{"compound": "Mg₄GeSe₅", "space_group": "No. 87", "system": "+1% equibiaxial strain in (001)", "method": "PBEsol", "lowest optical phonon at the zone centre (negative if imaginary) [cm⁻¹]": 75.86, "mean electronic relative permittivity": 11.14, "long-wavelength refractive index (mean over directions)": 3.337}
{"compound": "RuIr2Cu", "space_group": "P4/mmm", "method": "HSE06", "lowest optical phonon at the zone centre (negative if imaginary) [cm⁻¹]": 116.5}
{"compound": "AuSrSe₂", "space_group": "No. 12", "method": "HSE06", "remark": "doubtful: the cells may differ in a second way, such as a distortion that only some of them made, so their differences needn't come from the stated change", "lowest optical phonon at the zone centre (negative if imaginary) [cm⁻¹]": 32.73}
{"compound": "Na₂Ca₂SbBi", "space_group": "No. 99", "method": "HISS+SOC", "lowest optical phonon at the zone centre (negative if imaginary) [cm⁻¹]": -47.92}
{"compound": "ZrTaS₃Te", "space_group": "No. 156", "method": "HSE06+D3(BJ)", "lowest optical phonon at the zone centre (negative if imaginary) [cm⁻¹]": 29.65}
{"compound": "RbIn4I5", "space_group": "I4/m", "system": "+2.25% biaxial strain in the (001) plane", "method": "PBEsol", "lowest optical phonon at the zone centre (negative if imaginary) [cm⁻¹]": 23.49}
{"compound": "Cu₃CsS₂", "space_group": "No. 12", "method": "PBEsol", "lowest optical phonon at the zone centre (negative if imaginary) [cm⁻¹]": 29.33}
{"compound": "WPtBaO₆", "space_group": "No. 149", "method": "r²SCAN", "lowest optical phonon at the zone centre (negative if imaginary) [cm⁻¹]": 81.53}
{"compound": "InAu₅Sb", "space_group": "No. 123", "method": "PBEsol", "lowest optical phonon at the zone centre (negative if imaginary) [cm⁻¹]": 41.02, "resistivity from phonons at 300 K (in the basal plane) [μΩ cm]": 17.78, "resistivity from phonons at 300 K (along c) [μΩ cm]": 19.81, "electron-phonon coupling constant λ": 0.625, "electrons' mean free path at 300 K [nm]": 7.069}
{"compound": "Zn₅BeSSe₅", "space_group": "No. 6", "system": "under an applied pressure of 1 GPa", "method": "PBEsol", "lowest optical phonon at the zone centre (negative if imaginary) [cm⁻¹]": 48.44, "mean electronic relative permittivity": 6.945, "long-wavelength refractive index (mean over directions)": 2.635}
{"compound": "PbLa₂CdO₆", "space_group": "No. 146", "method": "LDA", "lowest optical phonon at the zone centre (negative if imaginary) [cm⁻¹]": 113.1}
{"compound": "S (sulfur)", "space_group": "No. 63", "system": "under an applied pressure of 8 GPa", "method": "LDA", "lowest optical phonon at the zone centre (negative if imaginary) [cm⁻¹]": 116.4}
{"compound": "Zn₂Ag", "space_group": "No. 164", "system": "fixed PtZn₂ cell", "method": "PET-OMat-S (machine-learned potential)", "lowest optical phonon at the zone centre (negative if imaginary) [cm⁻¹]": 78.46}
{"compound": "Sn₂Au₂Sr", "space_group": "No. 139", "method": "PBEsol", "lowest optical phonon at the zone centre (negative if imaginary) [cm⁻¹]": 35.45, "resistivity from phonons at 300 K (in the basal plane) [μΩ cm]": 14.67, "resistivity from phonons at 300 K (along c) [μΩ cm]": 30.90, "electron-phonon coupling constant λ": 0.592, "electrons' mean free path at 300 K [nm]": 7.275}
{"compound": "beta-MoSi2", "space_group": "P6222", "system": "-1.2% biaxial strain in the (10-10) plane", "method": "r²SCAN", "lowest optical phonon at the zone centre (negative if imaginary) [cm⁻¹]": 200.7}
{"compound": "Al3NPAs", "space_group": "P3m1", "system": "+1% uniaxial strain along [1-100]", "method": "PBEsol", "lowest optical phonon at the zone centre (negative if imaginary) [cm⁻¹]": 47.21}
{"compound": "Ni₅Pt", "space_group": "No. 65", "system": "fixed CoNi₅ cell", "method": "PBEsol", "lowest optical phonon at the zone centre (negative if imaginary) [cm⁻¹]": 166.8}
{"compound": "MoN₂ (molybdenum dinitride)", "space_group": "No. 187", "system": "under an applied pressure of 2.5 GPa", "method": "r²SCAN", "lowest optical phonon at the zone centre (negative if imaginary) [cm⁻¹]": 577.7, "mean lattice thermal conductivity at 300 K [W/(m K)]": 163.9, "lattice thermal conductivity across the c axis at 300 K [W/(m K)]": 151.2, "lattice thermal conductivity along the c axis at 300 K [W/(m K)]": 189.3, "mean lattice thermal conductivity at 300 K with a single isotope of each element [W/(m K)]": 227.4}
{"compound": "Zn₅S₂SeTe₂", "space_group": "No. 160", "system": "under uniaxial strain of +1% in the [11̄00] direction", "method": "HSE06", "lowest optical phonon at the zone centre (negative if imaginary) [cm⁻¹]": 34.92}
{"compound": "ZnAg₂SiO₄", "space_group": "No. 7", "system": "ε = +1% along [001], all other strain components zero", "method": "PBEsol", "lowest optical phonon at the zone centre (negative if imaginary) [cm⁻¹]": 40.53}
{"compound": "ilmenite-type zinc metagermanate", "system": "-2.4% equibiaxial strain in (0001)", "method": "PBEsol", "lowest optical phonon at the zone centre (negative if imaginary) [cm⁻¹]": 133.2, "mean electronic relative permittivity": 4.340, "long-wavelength refractive index (mean over directions)": 2.083, "birefringence (extraordinary less ordinary index)": -0.009}
{"compound": "AlNi₂Mn", "space_group": "No. 123", "method": "PBEsol", "lowest optical phonon at the zone centre (negative if imaginary) [cm⁻¹]": 196.8}
{"compound": "rock-salt cadmium selenide", "system": "+2.4% biaxial strain parallel to (110), zero out-of-plane strain", "method": "PBEsol", "lowest optical phonon at the zone centre (negative if imaginary) [cm⁻¹]": 61.35}
{"compound": "Cd₅MgSe₄Te₂", "space_group": "No. 157", "method": "r²SCAN", "lowest optical phonon at the zone centre (negative if imaginary) [cm⁻¹]": 33.85, "mean lattice thermal conductivity at 300 K [W/(m K)]": 3.412, "lattice thermal conductivity across the c axis at 300 K [W/(m K)]": 3.425, "mean lattice thermal conductivity at 300 K with a single isotope of each element [W/(m K)]": 3.454}